## alpha-GeTe
r2SCANh results
total spin moment: 0.00 μB per formula unit

## Li2Fe3Ni9Si4P3 [P-6]
r²SCAN results
total spin moment: 0.00 μB per formula unit

## Sb2S3 [R-3m]
HSE06+D3 results
total spin moment: 0.00 μB per formula unit

## ZnIn2SeS3 [P2/m]
r2SCAN+rVV10 results
total spin moment: 0.00 μB per formula unit

## K2Cr2SnS6 [C2/m]
r²SCAN results
total spin moment: 0.00 μB per formula unit

## Mn2OsPdSb2 [P-4m2]
PBE results
total spin moment: 6.28 μB per formula unit

## vaterite-type TmBO3 [C2/c]
r²SCAN results
remark: 4f moments left out
total spin moment: 0.00 μB per formula unit

## Ta3Ru2Si3 [Cmcm]
PBE results
total spin moment: 0.00 μB per formula unit

## In2GeSe2 [P21/m]
r2SCAN+rVV10 results
total spin moment: 0.00 μB per formula unit

## MgFeIr2 [Fm-3m]
HSE06 results
total spin moment: 4.2 μB per formula unit

## Ag3BO3 [R-3c]
r2SCAN+rVV10 results
total spin moment: 0.00 μB per formula unit

## hexagonal Gd(OH)3
r²SCAN results
total spin moment: 0.00 μB per formula unit

## PbBi4Te7 [P-3m1]
optB86b-vdW results
total spin moment: 0.00 μB per formula unit

## Cu2CdSnO4 [Imm2]
SCAN results
remark: not the ground state
total spin moment: 2.01 μB per formula unit

## BaSrCaMoO6 [F-43m]
r2SCAN+rVV10 results
total spin moment: 0.00 μB per formula unit

## cubic Laves phase ZrV2
optB88-vdW results
total spin moment: 0.00 μB per formula unit